First-principles data

1. GaAs(110) [F-43m]/ZrOS(110) [P213]: r2SCAN+rVV10 work of separation W_sep 1.22 J/m², shortest film–substrate distance 2.43 Å, interface dipole potential step ΔV 0.211 eV